Calculated properties

Compound & Symmetry & Theory & Result \\
\hline
BaAg2GeSe4 & I222 & HSE06 + spin-orbit coupling & undoped Seebeck coefficient (a, 600 K) 60 μV/K; undoped Seebeck coefficient (a, 900 K) 16 μV/K; undoped Seebeck coefficient (b, 600 K) 162 μV/K; undoped Seebeck coefficient (b, 900 K) 110 μV/K; undoped Seebeck coefficient (c, 600 K) -252 μV/K; undoped Seebeck coefficient (c, 900 K) -180 μV/K \\
orthorhombic antimony (Sb) & Cmce & r²SCAN+rVV10 & nearest neighbours (Sb–Sb) 2.86 Å \\